First-principles data

With PET-OMAD-S (machine-learned potential), we obtain for Sr4Ag6AlGa (Fmm2) a conventional cell volume of 1222 Å³ and a number of formula units Z of 4.